* Tl2KF3 (Immm): r2SCAN meta-GGA energy above the hull (EAH) 37 meV atom⁻¹, cohesive energy of the solid 3.47 eV atom⁻¹, ρ 6.78 g/cm³, formation energy per atom including spin-orbit coupling -2.133 eV atom⁻¹
* Fe2ZnBa3O9 (P-3m1): r2SCAN+U modulus of rigidity (G) 67.3 GPa, Young's modulus 172 GPa, Poisson's ratio (μ) 0.28, ρ 6.47 g/cm³, K 128 GPa, universal anisotropy index A^U 0.83
* SnTcO4 (I41md): HSE06 hybrid DFT net spin moment 0.00 μ_B/atom
* LiCsSe (P42/mmc): r2SCAN meta-GGA lowest zone-centre optic mode frequency (negative when imaginary) -146.6 1/cm
* 2H-NiSrO3: M11 calculated E_gap 8.18 eV
* AlRhLa (Pbcm): r2SCAN meta-GGA La-5d N(E_F) per eV per La atom 0.60, La-4f N(E_F) per eV per La atom 0.061, Rh-4d N(E_F) per eV per Rh atom 0.26, Al-3p N(E_F) per eV per Al atom 0.31
* Pd3HfSr2Sb4 (P-4m2): r2SCAN meta-GGA ΔH_f -0.82 eV atom⁻¹
* PdRh8 (I4/mmm): r2SCAN meta-GGA average DOS within approximately ±0.4 eV of the Fermi level 1.443 states/eV per atom